First-principles data

VNiI₂F (space group C2/m) by MACE-MPA-0 (machine-learned potential) (remark: doubtful: it relaxed to a cell whose proportions differ from the given one's by over 8%) -> conventional cell volume (Z = 2) 263.8 Å³, volume per atom 26.38 Å³
PdAu₇ (space group Fm3̄m) by PET-OMAD-S (machine-learned potential) -> conventional cell volume (32 atoms) 530.7 Å³